Compound  Symmetry  System  Functional  Energy of cleavage [J/m^2]
NbFeSe2  P21/c, #14  ultrathin sheet, 1-layer  rVV10  0.46